Calculated properties

r²SCAN run on NiCu5 in Cmmm finished: largest Ni–ligand distance in the first coordination shell = 2.518 Å